Computed values

| compound | space group | theory | result |
|---|---|---|---|
| C13H12BrF3O2 | P21 | r2SCAN+rVV10 | electron effective mass at 13° from the a axis 10 mₑ; electron effective mass along the b axis 12 mₑ; electron m* at 13° relative to the a–b plane normal 18 mₑ |
| Ga2V2O7 | #15 | r2SCAN+U | average on-site force constant of Ga 296 N/m; average on-site force constant of V 485 N/m; average on-site force constant of O 234 N/m |